According to BEEF-vdW, Mg2Be3S2Se3 in R3m, rhombohedral has a unit cell volume (hexagonal axes) of 592.5 Å³, a number of atoms in the cell of 30 and a volume per atom of 19.75 Å³. At the DFT (r2SCAN) level, Pb2TiNbO6 in P4/mmm, tetragonal shows a unit cell volume (10 atoms) of 128.3 Å³. At the PET-OMat-S (machine-learned potential) level, Rh4Pt in I4/m, tetragonal shows a unit cell volume of 143.4 Å³ and a number of atoms in the cell of 10. According to DFT (PBEsol), L12 CrNi3 in Pm-3m, cubic has a unit cell volume (Z = 1) of 42.74 Å³. At the DFT (r2SCAN) level, MnCo2P in Fm-3m, cubic shows a unit cell volume (Z = 4) of 173.9 Å³. According to DFT (PBEsol), Ga3AlBP5 in Imm2 has a unit cell volume of 366.0 Å³ and a number of formula units Z of 2. According to hybrid DFT (HSE06), barium nitride hydride in P-3m1, trigonal has a unit cell volume of 92.23 Å³ and a number of formula units Z of 1. According to DFT (r2SCAN), Ti3Mn in Pm-3n has a unit cell volume of 131.0 Å³, a number of atoms in the cell of 8 and a volume per atom of 16.38 Å³. At the r²SCAN+rVV10 level, Fe2Co2Al in R-3m, rhombohedral shows a unit cell volume (hexagonal axes, Z = 3) of 172.8 Å³. According to DFT (PBEsol), Ir4As4TeSe3 in R3 has a unit cell volume (hexagonal axes) of 649.6 Å³, a number of formula units Z of 3 and a volume per atom of 18.05 Å³. According to PET-OMat-S (machine-learned potential), LiScN2I2 in P21/c has a unit cell volume (Z = 2) of 347.8 Å³. According to DFT (PBE), HfZrN2 in P-6m2, hexagonal has a unit cell volume of 47.64 Å³ and a number of formula units Z of 1.